crystal	symmetry	functional	result
intermetallic Zr3W	Pm-3n	TM	volume of the conventional unit cell 163.1 Å³; number of atoms in the cell 8
BiSF	Pnma	r2SCAN+D3(BJ)-ATM+SOC	cell volume V 228.7 Å³; number of atoms in the cell 12; volume per atom 19.06 Å³